First-principles data

Task: estimate the r²SCAN result for Ga15Sn8NbO32 in P1.
Answer: volume of the unit cell (Z = 1) 849.5 Å³ and volume per atom 15.17 Å³